Computed values

Q: What does DFT (PBEsol) give for orthorhombic TiNbSi4 in Amm2, No. 38?
A: The lattice constant a is 3.577 Å, the lattice constant b is 3.524 Å and the lattice constant c is 13.58 Å.